First-principles data

hybrid DFT (HSE06) gives the (010) facet of Y2ScZr3N6 (space group C2/m) (9.8 Å slab) a workfunction of 2.58 eV.
DFT (r2SCAN) gives the (101) facet of Y2GeAs (space group Cmcm) a workfunction of 3.59 eV.
DFT (r2SCAN) predicts that the (10-14) facet of LuTaP2 (space group P63/mmc) has a workfunction of 3.74 eV.
DFT (r2SCAN) predicts that the (001) surface of Co3Al2Si3 (space group P-1) (ending in Si over Co and Si) has a workfunction of 4.92 eV.
DFT (r2SCAN) gives the (001) facet of ErCoSi (space group Pnma) (top layer Er, then Si) a workfunction of 2.30 eV.
DFT (r2SCAN) gives the (110) facet of C16 CuAl2 (top layer 2 Al, then Al) a workfunction of 4.48 eV.
DFT (r2SCAN) predicts that the (10-11) surface of Y10IrAl3 (space group P63/mmc) (ending in Y over 2 Al) has a workfunction of 3.26 eV.
DFT (r2SCAN) gives the (010) facet of LaAgIn2 (space group Cmcm) (top layer Ag, then 2 In) a workfunction of 4.16 eV.
r2SCAN+rVV10 predicts that the (010) facet of Ag2CdGeTe3Se (space group Cm) (top layer AgTe, then AgTe) has a workfunction of 5.43 eV.
DFT (r2SCAN) predicts that the (100) surface of orthorhombic CuS (space group Cmcm) (ending in CuS over CuS) has a workfunction of 5.48 eV.
DFT (r2SCAN) gives the (310) facet of Hf2ZrN (space group C2/c) a workfunction of 3.89 eV.
DFT (r2SCAN) predicts that the (100) surface of Ru3Nb5O16 (space group P-421m) has a workfunction of 5.62 eV.